According to r²SCAN+U, TiNiLa$_2$O$_6$ in R$\bar{3}$ has an in-plane (ab) electron effective mass of 7.5 m₀ and an electron effective mass along [001] of 7.3 m₀.
At the r²SCAN+rVV10 with HSE06 band edges level, a Sn-on-As substitution in Sr$_3$As$_4$ in Fdd2 (Wyckoff position 16b at (0.09, 0.5, 0.0), most favourable chemical potential limit for the defect) shows an energy of formation for net charge +1 with the electron chemical potential at the VBM of 1.24 eV, an energy of formation for net charge 0 with the electron chemical potential at the VBM of 1.31 eV and an energy of formation for net charge -1 with the electron chemical potential at the VBM of 1.91 eV.
At the r²SCAN level, AgPtPd in P3m1 (remark: metallic, and in good metals electrons carry most of the heat) shows a bulk-to-shear modulus ratio of 3.27, a longitudinal elastic wave velocity (v$_l$) of 4.21 km s⁻¹, a transverse sound velocity of 1.96 km s⁻¹, an average sound velocity of 2.21 km s⁻¹, a Debye temperature T$_D$ of 263 K and a minimum lattice thermal conductivity κ$_{min}$ of 0.72 W/(m·K).
At the DD-RSH-CAM with spin-orbit coupling level, BeSi$_3$As$_2$ in I$\bar{4}$m2 shows a theoretical energy band gap of 1.03 eV.
At the HSE level, LiLaIn2Cl6 in C2/m shows a theoretical energy band gap of 3.77 eV.
According to DD-r²SCANH with r²SCAN's spin-orbit coupling, PdCs$_2$Se$_8$ in I4$_1$/acd (r2SCAN+rVV10 optimized structure) has a theoretical energy band gap of 2.36 eV.
According to MACE-MPA-0 (machine-learned potential), ordered LiTlS$_{0.5}$Te$_{1.5}$ in C2 (remark: without LO-TO splitting) has a top zone-centre optical mode of 343 cm-1.
At the HSE06+D3(BJ) level, As$_2$S$_2$Se in R3m (cell parameters taken from Sb$_2$S$_2$Se) shows a CBM effective mass of 0.18 m₀.
According to r²SCAN, In$_2$ZnGeN$_4$ in I$\bar{4}$2m has a shear elastic modulus of 72 GPa and a modulus of elasticity of 187 GPa.
According to HSE, Cl substituting for O in RuO3 in P6322 (1 in 18) (remark: doubtful: it includes the strain energy of another functional's geometry) has a substitution energy of 0.65 eV.
According to MS1, the (101) surface of MoRu3Si2 in P4/mmm (11.0 Å film) (remark: doubtful: it includes the strain energy of another functional's geometry) has a surface energy per unit area of 3.00 J/m².
At the r²SCAN+rVV10 level, C$_{12}$H$_{14}$ClN$_5$O$_2$S in P$\bar{1}$ shows a d$_{NN}$(H–O) of 0.97 Å, a d$_{NN}$(H–N) of 1.02 Å, a d$_{NN}$(C–H) of 1.08 Å, a d$_{NN}$(C–N) of 1.15 Å, a d$_{NN}$(C–O) of 1.36 Å and a NN C–C separation of 1.38 Å.
According to HSE06+SOC, holes in CuCd2GaTe4 in I-42m has an absolute Seebeck coefficient S(T = 600 K) at doping level N = 1e+18 cm⁻³ of 545 μV K⁻¹, an absolute Seebeck coefficient S(T = 600 K) at doping level N = 1e+19 cm⁻³ of 350 μV K⁻¹, an absolute Seebeck coefficient S(T = 600 K) at doping level N = 1e+20 cm⁻³ of 173 μV K⁻¹ and an absolute Seebeck coefficient S(T = 600 K) at doping level N = 1e+21 cm⁻³ of 58 μV K⁻¹.
According to r²SCAN, alpha-ThP$_2$O$_7$ has a r2SCAN band gap before spin-orbit correction of 6.08 eV.
According to GGA-PBEsol, ordered In$_{0.5}$Al$_{0.5}$P$_{0.5}$Sb$_{0.5}$ in P222$_1$ has a theoretical E$_g$^dir of 0.259 eV.
According to the Bethe-Salpeter equation for an X-ray absorption spectrum (on r²SCAN's bands), rutile MgF2 in P42/mnm has a X-ray absorption cross section at the first maximum of the fluorine K edge from the Bethe–Salpeter equation of 1.47 Mb.